Calculated properties

monoclinic S (No. 15), at a pressure of 8 GPa
functional: r²SCAN+D3(BJ)
remark: doubtful
direction-averaged hole mass m_h (harmonic mean): 1.158 m₀

rhombohedral K2O12RuW3 (No. 166)
functional: r²SCAN
energy above hull (E_hull): 68 meV per atom
cohesive energy E_c: 5.78 eV atom⁻¹
ρ_calc: 5.69 g cm⁻³
spin-orbit-corrected formation energy per atom: -2.105 eV atom⁻¹